With r²SCAN, we obtain for NbWRh₆ [P-6m2] a volume-normalised absorption cross-section of a small spherical particle in water over 400–700 nm of 5.4 μm²/μm³ and a volume-normalised absorption cross-section of a small spherical particle in water over 700–1350 nm of 3.0 μm²/μm³.
Calculations on RbSb₂S₄ [P-1] with r2SCAN+rVV10 yield an energy above hull (E_hull) of 0.0 meV per atom, an energy of cohesion of 3.31 eV/atom, a volumetric mass density of 4.03 g/cm³ and an E_form (SOC) of -0.624 eV/atom.
Calculations on HfWGeSi₃ [P4mm] with PET-OMAD-S (machine-learned potential) yield an E_f of -0.37 eV/atom.
Calculations on the (11-20) surface of CaLaPd₄Ge₂ [P-6m2] (4.3 Å thick) with r²SCAN yield an electronic DOS in a window of about ±0.2 eV centered on the Fermi energy of 0.546 states/eV per atom.
Calculations on Cs₂SrCaBr₆ [Fm-3m] with r2SCAN+rVV10 yield an energy offset between the first and second valence bands of 0.00 eV.
With LDA, we obtain for Al substituting for As (3-fold site) in alpha-As2Te3 [C2/m] (1 in 12) (remark: doubtful: it includes the strain energy of another functional's geometry) a ΔE_sub of -0.70 eV.
With r²SCAN, we obtain for SrRhZn₂ [Cmcm] a mean atoms-in-molecules (AIM) charge on Sr of 1.35 e, a mean atoms-in-molecules (AIM) charge on Rh of -1.14 e and a mean atoms-in-molecules (AIM) charge on Zn of -0.10 e.
With r²SCAN, we obtain for Mg2Ti3O8 [C2/m] a calculated VBM–CBM gap of 2.94 eV.
With PBEsol, we obtain for NaAlS2 [R-3m] an elastic Debye temperature θ_D of 500.6 K.
Calculations on Mg₈Ir₂Zn [C2/m] with r²SCAN yield an imaginary part of the interband dielectric function at 0.5 eV of 68, an imaginary part of the interband dielectric function at 0.75 eV of 57, an imaginary part of the interband dielectric function at 1 eV of 39, an imaginary part of the interband dielectric function at 1.25 eV of 34, an imaginary part of the interband dielectric function at 1.5 eV of 29 and an imaginary part of the interband dielectric function at 2 eV of 24.
Calculations on AgAu₃ [P6₃/mmc] with r²SCAN yield a density of states at the Fermi level with spin-orbit coupling of 0.27 per eV per atom.
With r2SCAN with spin–orbit coupling, we obtain for p-type conduction in NiSi₆₄ [P-43m] (remark: The undoped crystal's own electrons and holes change the coefficient by 10 μV/K or more up to 10¹⁸ per cm³ at 600 K and up to 10¹⁹ at 900 K, and the second set's often at heavier doping and lower temperature too. Those values, of which some even have their sign reversed, hang on the gap, and on giving electrons and holes the same relaxation time. HSE06 gives these bands a gap of 0.98 eV) a maximum power factor per unit relaxation time (PF/τ) at 300 K of 23 ×10¹⁰ W/(m K² s), a maximum power factor per unit relaxation time (PF/τ) at 600 K of 28 ×10¹⁰ W/(m K² s) and a maximum power factor per unit relaxation time (PF/τ) at 900 K of 30 ×10¹⁰ W/(m K² s).
With HSE06 on a learned potential's paths, we obtain for Ba migration by the interstitial mechanism in BaHfSi3O9 [P-6c2] (charge: 2, path: the easiest) a migration energy of 2.69 eV.
Calculations on Ni₂B [I4/mcm] with WC yield an electronic DOS in a window of about ±0.4 eV centered on the Fermi energy of 0.666 states/eV per atom.
With HSE06, we obtain for Ba₃Si₄P₆ [P2₁/m] an E_f of -0.77 eV/atom.
With r²SCAN, we obtain for itsiite (Ba₂CaSi₄B₂O₁₄) (temperature: 600 K) a κ_lat (a axis) of 1.6 W/m-K, a κ_L,b of 1.6 W/m-K and a lattice part of the thermal conductivity along c of 1.2 W/m-K.